DFT results

Compound & Symmetry & Method & Remark & Result \\
\hline
Sc$_3$Fe$_7$Ga$_2$ & R$\bar{3}$m & r2SCAN & - & energy above the ground-state hull 46 meV per atom; energy of cohesion 4.43 eV per atom; D(E$_F$) 0.57 per eV per atom; bare electronic specific heat coefficient γ 16.0 mJ/(mol K²); mass density 6.28 g/cc \\
CaMgTi$_2$O$_6$ & R3 & r2SCAN & - & isotropically averaged linear thermal expansion coefficient (TEC) at 300 K 7.587 10⁻⁶/K; Gruneisen gamma at 300 K 1.274; C$_p$ at 300 K 187.5 J/(mol K); S at 298.15 K 160.2 J/(mol K) \\
amorphous Si$_{0.8}$Al$_{0.2}$O$_x$N$_y$ (N/(N+O) = 0.48) & - & r²SCAN+rVV10 & a learned potential made the glass & vibrational entropy at 300 K 1.41 k_B per atom; zero-point energy 106 meV per atom \\
RuRh$_4$Ni & Pm & PBEsol+DMFT & - & electronic specific heat coefficient C$_{el}$/T 31.716 mJ/(mol K²) \\
Sc$_3$Zr$_3$CuTe$_2$ & P$\bar{6}$2m & r2SCAN & - & energy above the ground-state hull 44 meV per atom; energy of cohesion 4.79 eV per atom; D(E$_F$) 0.62 per eV per atom; bare electronic specific heat coefficient γ 13.05 mJ/(mol K²); mass density 6.30 g/cc; formation energy per atom including spin-orbit coupling -0.609 eV per atom \\
Ba$_8$Rh$_3$S & R$\bar{3}$m & r²SCAN+rVV10 & - & energy above the ground-state hull 39 meV per atom; energy of cohesion 3.72 eV per atom; D(E$_F$) 0.53 per eV per atom; bare electronic specific heat coefficient γ 15.0 mJ/(mol K²); mass density 4.64 g/cc \\
CaY$_3$Ru & P2$_1$/m & r2SCAN & - & energy above the ground-state hull 64 meV per atom; energy of cohesion 4.32 eV per atom; D(E$_F$) 1.01 per eV per atom; bare electronic specific heat coefficient γ 11.90 mJ/(mol K²); mass density 4.50 g/cc \\
Rh$_3$Co & Pm$\bar{3}$m & PBEsol+DMFT & - & electronic specific heat coefficient C$_{el}$/T 24.700 mJ/(mol K²) \\